Simulation summary

DFT-r2SCAN run on CuGePSe (space group R3m) finished: adhesion energy per unit area on MgO(001) from r2SCAN DFT = 0.08 J/m2
DFT-r2SCAN run on cubic In4Bi3Sb (space group P-43m), partner: MgO(001), face: (1 1 0) finished: adhesion energy per unit area on MgO(001) from r2SCAN DFT = 0.09 J/m2, W_adh/(2γ_film) on MgO(001) calculated with r²SCAN = 0.12